DFT results

Y3In2Al (P4/mmm, no. 123)
functional: r²SCAN+SOC
unit cell volume (Z = 1): 152.2 Å³

PmBO3 (Pnma, no. 62)
functional: r2SCAN
cell volume (20 atoms): 229.2 Å³
volume per atom: 11.46 Å³

eta-Cu2In
functional: MACE-MPA-0 (machine-learned potential)
conventional cell volume (6 atoms): 93.29 Å³

Ag2ZnGeSe3Te (Cm, no. 8)
functional: r2SCAN
volume of the conventional unit cell (Z = 2): 418.6 Å³